Simulation summary

## La2Cu2AlInGa4 in Pmm2
DFT-LDA results
DOS near E_F (about ±0.2 eV): 0.302 states/eV per atom

## Ta2CrCu in Fm-3m
DFT-LDA results
DOS near E_F (about ±0.2 eV): 0.803 states/eV per atom
average Fermi velocity: 3.452 10⁵ m/s

## Nb4Mo in I4/m, +1% (001) biaxial strain, out-of-plane dimension fixed
HSE06 hybrid DFT results
DOS near E_F (about ±0.2 eV): 0.942 states/eV per atom

## NbWO4 in Cmmm
r2SCAN meta-GGA results
DOS near E_F (about ±0.2 eV): 0.484 states/eV per atom

## MnFe2ZnN in P4/mmm
r2SCAN+rVV10 results
DOS near E_F (about ±0.2 eV): 0.469 states/eV per atom
degree of spin polarisation around E_F: -66.07 %
maximum local spin moment: 3.198 Bohr magnetons

## Ba2Cu in P-3m1
HISS+SOC results
DOS near E_F (about ±0.2 eV): 0.859 states/eV per atom
average Fermi velocity: 4.147 10⁵ m/s

## RuCo2Ni2 in C2/m
DFT-LDA results
DOS near E_F (about ±0.2 eV): 1.527 states/eV per atom
degree of spin polarisation around E_F: -17.33 %
maximum local spin moment: 1.473 Bohr magnetons

## HfTi2MoN4 in P3m1
HISS results
DOS near E_F (about ±0.2 eV): 0.374 states/eV per atom

## PbGeS3 in P-31m
r2SCAN+rVV10 results
remark: doubtful
DOS near E_F (about ±0.2 eV): 0.496 states/eV per atom

## Ag7In6 in R-3m, (10-11)-oriented surface, 4.8 Å slab
GGA-PBEsol results
DOS near E_F (about ±0.2 eV): 0.491 states/eV per atom

## SnGeTe in P4/nmm
GGA-PBEsol results
DOS near E_F (about ±0.2 eV): 0.408 states/eV per atom

## LaPdTe in P-6m2
GGA-PBEsol results
DOS near E_F (about ±0.2 eV): 0.785 states/eV per atom
average Fermi velocity: 3.363 10⁵ m/s
shear modulus (VRH average): 42.99 GPa
Young's modulus (Voigt–Reuss–Hill average): 111.1 GPa
single-crystal elastic constant C11: 171.6 GPa
single-crystal elastic constant C12: 91.29 GPa

## SrAgSb in P-6m2
r2SCAN meta-GGA results
DOS near E_F (about ±0.2 eV): 0.151 states/eV per atom
average Fermi velocity: 3.576 10⁵ m/s

## Hf3Mo2C2N3 in R3m
GGA-PBEsol results
DOS near E_F (about ±0.2 eV): 0.441 states/eV per atom

## PdAg3 in Pm-3m
r2SCAN meta-GGA results
remark: doubtful
DOS near E_F (about ±0.2 eV): 0.247 states/eV per atom

## BaRhPdSb2, film, in (100) orientation,, thickness t ≈ 9 Å (ordered-cell indices)
r2SCAN meta-GGA results
DOS near E_F (about ±0.2 eV): 0.646 states/eV per atom